DFT results

1. monoclinic ordered InBr0.6Cl0.4 [#12]: r2SCAN+rVV10 mean energy of the filled chlorine 3p states measured from the valence band edge -3.06 eV
2. orthorhombic CaLaAgS3 [#62]: r²SCAN mean energy of the filled sulfur 3p states measured from the valence band edge -2.40 eV